We ran LDA on Cd$_2$SbAsBr$_2$ (Pm, #6) (remark: doubtful: it includes the strain energy of another functional's geometry) and found that its energy of mixing from CdSbBr and CdAsBr in the P21/m structure is -6.724 meV/atom.